Simulation summary

| compound | space group | method | result |
|---|---|---|---|
| monoclinic Mn(BF4)F | C2/c | r2SCAN+U | total spin moment per formula unit 0.00 μB |
| Si39C41 | Cm | HSE06 | magnetic moment 0.00 μB/formula unit |